We ran HSE06 + spin-orbit coupling on the In0.3125Al0.1875Ga0.5N/InGaN (12.5% In) interface, pseudomorphic on In0.125Ga0.875N(0001) (remark: this method failed a lab check: barrier for holes) and found that its hole barrier from the first layer into the second is 0.086 eV.
We ran a dielectric-dependent hybrid + spin-orbit coupling on the KNbO3/Ba0.5Ca0.5HfO3 interface, pseudomorphic on KNbO3(001) and found that its hole barrier from the first layer into the second is 0.336 eV, its calculated first layer's gap is 2.889 eV and its calculated second layer's gap is 5.929 eV.
When the InAsSb (12.5% Sb)/ZnMgTe (68.75% Zn) interface, pseudomorphic on InAs(110) is calculated with HSE06 + spin-orbit coupling, the hole barrier from the first layer into the second is 0.450 eV, the calculated first layer's gap is 0.151 eV and the calculated second layer's gap is 2.21 eV.
We ran a dielectric-dependent hybrid + spin-orbit coupling on the β-(In0.125Ga0.875)2O3/β-(Al0.75In0.25)2O3 interface, pseudomorphic on β-(Al0.75In0.25)2O3(−201) (remark: this method failed a lab check: barrier for holes) and found that its hole barrier from the first layer into the second is 0.209 eV.